Computed values

[PBEsol] Pd3Cu2In [P-6m2, hexagonal]: unit-cell volume (6 atoms) = 88.53 Å³
[optPBE-vdW] Sr4FeCo3N8 [Cm, monoclinic]: unit-cell volume (Z = 2) = 453.9 Å³, volume per atom = 14.18 Å³
[LDA] Fe3Co2Pt [P-3m1, trigonal]: unit-cell volume = 68.60 Å³, number of atoms in the cell = 6, volume per atom = 11.43 Å³
[HSE06] KAg2PSe4 [I-42m, tetragonal]: unit-cell volume = 426.7 Å³, number of atoms in the cell = 16
[r2SCAN] TcOs3Pt2Be2 [P4mm, tetragonal]: unit-cell volume = 101.9 Å³, number of atoms in the cell = 8
[r2SCAN] PdPt7Sn [Imm2, orthorhombic]: unit-cell volume = 282.6 Å³, number of atoms in the cell = 18
[HSE06] NbS [Pm-3m]: unit-cell volume = 109.6 Å³, number of formula units Z = 3
[LDA] ErSi [Cmcm, orthorhombic]: unit-cell volume (8 atoms) = 158.2 Å³, volume per atom = 19.77 Å³
[r2SCAN] Y3RhSb3 [P3m1, trigonal]: unit-cell volume (7 atoms) = 190.8 Å³, volume per atom = 27.26 Å³
[r2SCAN+D4] Hg3O2Cl2 [P2_1/c, monoclinic]: unit-cell volume (14 atoms) = 274.3 Å³
[PBEsol] Ag7Pb [Fm-3m, cubic]: unit-cell volume (Z = 4) = 571.7 Å³
[r2SCAN+rVV10] Sc(SeH)Se [Pmn2_1, orthorhombic]: unit-cell volume = 168.4 Å³, number of atoms in the cell = 8, volume per atom = 21.05 Å³